Calculations on AlScCO [#166] with r2SCAN+rVV10 yield a unit-cell volume (hexagonal axes, 24 atoms) of 277.2 Å³.

With PET-OMAD-S (machine-learned potential), we obtain for half-Heusler PtHfGe a unit cell volume (12 atoms) of 227.6 Å³.

Calculations on Sn₆S₂SeTe₃ [#12] with DFT-PBEsol yield a cell volume of 662.9 Å³, a number of atoms in the cell of 24 and a volume per atom of 27.62 Å³.

With DFT-PBEsol, we obtain for CuKSe [#63] a unit cell volume (12 atoms) of 322.9 Å³ and a volume per atom of 26.90 Å³.

Calculations on ZnGa2S4 [P-42m] with DFT-r2SCAN yield a conventional cell volume (7 atoms) of 145.1 Å³ and a volume per atom of 20.73 Å³.

With DFT-r2SCAN, we obtain for Cu₃Pd₂ [#123] a cell volume V (10 atoms) of 128.7 Å³ and a volume per atom of 12.87 Å³.

Calculations on Sn₂PdRhBa [#119] with DFT-r2SCAN yield a unit cell volume of 250.3 Å³, a number of formula units Z of 2 and a volume per atom of 25.03 Å³.

Calculations on Ti3MoIr2 [Cmmm] with DFT-PBEsol yield a unit cell volume of 176.0 Å³ and a number of atoms in the cell of 12.